Calculations on CuAg₂ (Fmmm) with EAM (force field) (remark: doubtful: the cells may differ in a second way, such as a distortion that only some of them made, so their differences needn't come from the stated change) yield a volume of the conventional unit cell of 188.1 Å³ and a number of atoms in the cell of 12.
Calculations on L12 ThRh₃ with PET-OMATPES (a learned potential that was trained on r²SCAN), at its own relaxed structure and not DFT's yield a volume of the conventional unit cell of 69.48 Å³, a number of atoms in the cell of 4 and a volume per atom of 17.37 Å³.
Calculations on BaPdPtSn₂ (I4̄m2) with r2SCAN yield a volume of the conventional unit cell (10 atoms) of 254.0 Å³.
With revPBE0, we obtain for RbAlSi (P6₃/mmc) a volume of the conventional unit cell (Z = 2) of 185.7 Å³.